Calculated properties

## rhombohedral Al10Ba7 (R-3m), Zn_Al (site 2 of 3), 1/20 substitution
PET-OMAD-S (machine-learned potential) results
substitution energy: 0.11 eV

## trigonal Ge3Sc10Te3 (P31m), Al_Ge, 1/9 substitution
r2SCAN meta-GGA results
substitution energy: 1.14 eV

## ZrCuGa (F-43m), Ti substituting for Zr, 1 in 8
DFT (PBEsol) results
substitution energy: 0.58 eV

## 2H-gallium(III) arsenide, Bi_As, 1/24 substitution
HSE06 hybrid DFT results
remark: doubtful: it includes the strain energy of another functional's geometry
substitution energy: 1.26 eV